{"formula": "MnNpBr6", "sg": "R-3", "xc": "r2SCAN+U+rVV10", "volume [Å³/atom]": 30}